First-principles data

Formula	Space group	Case	Theory	Root-mean-square displacement of K along one axis at 298 K by r2SCAN [Å]
monoclinic KLiZn3O4	Cm	element: K	r2SCAN, harmonic	0.110